Within r²SCAN, Th2NiB10 (201) in Pbam, no. 55 (terminated by 2 B over B) is found to have a change in distance of the outermost B atoms from the slab midplane on relaxation of -0.15 Å.